Simulation summary

Crystal; Space group; Theory; Result
VNi12Ga3; P4/mmm; r2SCAN meta-GGA; cell volume (Z = 1) 176.0 Å³
ZnAgIn2Al6; Amm2, no. 38; r2SCAN meta-GGA; cell volume (20 atoms) 388.5 Å³
H2PtO2; P-3m1, no. 164; DFT-LDA; "cell volume 40.32 Å³; number of formula units Z 1"
MgPd2Ag; C2/m; r²SCAN+D3(BJ); "cell volume 123.8 Å³; number of formula units Z 2"
Mn3Fe6Al3C2; P4/mmm, no. 123; r2SCAN meta-GGA; "cell volume 162.5 Å³; number of atoms in the cell 14; volume per atom 11.61 Å³"
CaRhSi; P4/nmm, no. 129; vdW-DF-cx; "cell volume 115.0 Å³; number of atoms in the cell 6"
CaCu16Cd7Sn8S32; I-42m; r²SCANh; "cell volume 2730 Å³; number of atoms in the cell 128; volume per atom 21.33 Å³"
AuCu; Amm2; DFT-LDA; "cell volume (4 atoms) 58.84 Å³; volume per atom 14.71 Å³"
Ni2Cu3; I4/mmm, no. 139; MEAM (force field); cell volume (Z = 2) 114.4 Å³
BaZrNbSe5; P-1, no. 2; r2SCAN meta-GGA; cell volume (64 atoms) 1869 Å³
Er2Ru3Ge5; Ibam, no. 72; r2SCAN meta-GGA; cell volume (Z = 4) 691.6 Å³
Na2Pt(BO3)2; R-3, no. 148; r2SCAN meta-GGA; cell volume (hexagonal axes, 33 atoms) 337.3 Å³
ScGaAl2O6; R3; SevenNet-0 (machine-learned potential); cell volume (hexagonal axes, 30 atoms) 295.3 Å³
pyrochlore cadmium pyrotantalate; -; HSE06 hybrid DFT; "cell volume (Z = 8) 1123 Å³; volume per atom 12.76 Å³"
Ca7Mn16BeAs16; Pm; r2SCAN meta-GGA; cell volume (Z = 1) 855.2 Å³
15R-carborundum; -; GFN1-xTB (tight binding); cell volume (hexagonal axes, Z = 15) 352.6 Å³
PdTiSi2; Pmn21, no. 31; DFT (PBEsol); "cell volume (Z = 2) 121.1 Å³; volume per atom 15.13 Å³"
TlVF3; P63/mmc, no. 194; r²SCAN+rVV10; "cell volume (20 atoms) 299.0 Å³; volume per atom 14.95 Å³"
Rb2Sn2AsBi; P3m1, no. 156; PET-MAD-S 1.6 (machine-learned potential); "cell volume 223.1 Å³; number of atoms in the cell 6"
V3Co; P63/mmc; r2SCAN meta-GGA; cell volume (8 atoms) 100.6 Å³
ordered In0.5Al0.5Se; P-1, no. 2; DFT-LDA; "cell volume (8 atoms) 200.4 Å³; volume per atom 25.04 Å³"
TiNiSb; F-43m; vdW-DF2; cell volume (12 atoms) 228.1 Å³
CaMgZn2Se4; Amm2, no. 38; HSE06 hybrid DFT; cell volume (16 atoms) 449.7 Å³
Zr2TiCrN4; Imma; r2SCAN meta-GGA; "cell volume 341.4 Å³; number of formula units Z 4; volume per atom 10.67 Å³"
SnSi2Ge3; P3m1, no. 156; PET-OMAD-S (machine-learned potential); "cell volume (Z = 1) 141.0 Å³; volume per atom 23.50 Å³"
Sc2SiAl; Pmma; BEEF-vdW; "cell volume 146.3 Å³; number of formula units Z 2"
NiAs-type scandium monotelluride; -; r2SCAN meta-GGA; "cell volume 102.7 Å³; number of formula units Z 2"
RbAgZnO2; I4mm, no. 107; DFT-LDA; "cell volume (10 atoms) 173.8 Å³; volume per atom 17.38 Å³"
NiBeSi; Pnma, no. 62; r2SCAN meta-GGA; "cell volume 122.5 Å³; number of atoms in the cell 12"
Zn2SnSb2; Cmcm; r²SCAN+rVV10; cell volume (20 atoms) 561.0 Å³
ZrRuSi; P-62m, no. 189; DFT (PBEsol); cell volume (Z = 3) 140.2 Å³
YZn3; Pm-3m, no. 221; PET-OMAD-S (machine-learned potential); "cell volume 74.38 Å³; number of formula units Z 1; volume per atom 18.60 Å³"